{"compound": "IrCuSn₄", "space_group": "I4/mcm", "method": "r2SCAN", "mean imaginary dielectric constant ε₂ due to interband transitions at wavelengths of 800 to 2500 nm": 36}
{"compound": "CsCl-type InTe", "experiment": "bulk modulus = 90.2 GPa (8-coordinate, high-pressure phase); InTe (tetragonal, I4/mcm): density = 6.29 g/cm³", "method": "r2SCAN+rVV10", "rigidity modulus [GPa]": 5.6, "elastic modulus [GPa]": 16.1, "Poisson's ratio": 0.44, "volumetric mass density [g/cm^3]": 7.17, "inverse volume compressibility [GPa]": 46.3, "AU": 15}
{"compound": "Ag₂CdGeO₄", "space_group": "I4̄", "system": "p-type transport", "method": "HSE06+SOC", "S at carrier concentration 1e+18 cm⁻³ and T = 300 K [uV/K]": 529, "S at carrier concentration 1e+19 cm⁻³ and T = 300 K [uV/K]": 333, "S at carrier concentration 1e+20 cm⁻³ and T = 300 K [uV/K]": 152, "S at carrier concentration 1e+21 cm⁻³ and T = 300 K [uV/K]": 41}
{"compound": "monoclinic HfO2", "space_group": "P21/c", "system": "Ba on Hf's site next to F on O's site", "method": "r2SCAN", "metastable ε(0/1-) − Ev [eV]": 0.70, "metastable ε(2-/3-) − Ev [eV]": 4.69}
{"compound": "ZrRu₄Zn₂Ge", "space_group": "P4/mmm", "method": "r2SCAN", "net magnetization [T]": 0.11, "P(EF) [%]": -30}
{"compound": "CrAl8", "space_group": "I4/mmm", "system": "neutral H interstitial, 27-atom cell", "method": "PBEsol", "DOS near EF (about ±0.4 eV) [states/eV per atom]": 0.523, "spin polarization near EF [%]": -5.74, "total spin moment per cell [μB]": 7.064, "maximum local spin moment [μB]": 2.205}
{"compound": "MnScAlS₄", "space_group": "Imma", "method": "r2SCAN", "cV(298 K) [J/g·K]": 0.609}
{"compound": "amorphous Al87Si13 oxide", "method": "r2SCAN+rVV10", "remark": "a learned potential made the glass", "gravimetric density [g/cm^3]": 3.057, "Young's modulus E [GPa]": 143.110, "mean cationic coordination number ⟨CN⟩": 4.547, "average bond length d_avg [angstrom]": 1.793, "E_form [eV atom⁻¹]": -3.174}
{"compound": "Pt₂Ni₅Ga₂", "space_group": "C2/m", "system": "(100) surface, t_film = 10.5 Å", "method": "PBEsol", "DOS near EF (about ±0.2 eV) [states/eV per atom]": 1.374}
{"compound": "ordered Cu₂In₀.₅Ga₀.₅", "space_group": "C2/m", "method": "r2SCAN", "formation energy [eV atom⁻¹]": -0.01}
{"compound": "C8H14Br2N2O2", "space_group": "P21/c", "method": "HSE06", "calculated minimum vertical gap between the valence and conduction bands [eV]": 5.61, "calculated fundamental gap including spin–orbit effects [eV]": 5.57}
{"compound": "BiCuSCl2", "space_group": "Cmcm", "system": "electrons", "method": "r2SCAN+SOC", "remark": "The undoped crystal's own electrons and holes change the coefficient by 10 μV/K or more up to 10¹⁹ per cm³ at 600 K and up to 10²⁰ at 900 K, and the second set's often at heavier doping and lower temperature too. Those values hang on the gap, and on giving electrons and holes the same relaxation time. r2SCAN usually makes a gap too narrow. HSE06 gives these bands a gap of 1.26 eV", "highest power factor normalised by the relaxation time at 300 K [×10¹⁰ W/(m K² s)]": 8.8, "highest power factor normalised by the relaxation time at 600 K [×10¹⁰ W/(m K² s)]": 18, "highest power factor normalised by the relaxation time at 900 K [×10¹⁰ W/(m K² s)]": 25}